Computed values

r²SCAN+U gives V₅SiO₈ (F-43m) a D_calc of 4.69 g/cc and a decomposition energy (negative if stable) of 15 meV/atom.

r²SCAN predicts that ZrNi₄P₂ (P4₂/mnm) has a D_calc of 7.65 g/cc, a decomposition energy (negative if stable) of -19 meV/atom, a cohesive energy of 5.27 eV atom⁻¹ and a DOS at the Fermi level of 0.82 per eV per atom.

r²SCAN+rVV10 predicts that mercury indium sulfide (Fd-3m) has a D_calc of 5.74 g/cc, a decomposition energy (negative if stable) of -32 meV/atom and a cohesive energy of 3.27 eV atom⁻¹. Experiment gives it a density of 5.815 g/cm³ (spinel, calculated from lattice parameter, X-ray density).

r²SCAN predicts that MnCo₃Ge₂ (P-3m1) has a D_calc of 8.89 g/cc.